At the r²SCAN level, Y2S (P4/nmm, no. 129) shows a shear modulus of 44 GPa and a Young's modulus of 109 GPa.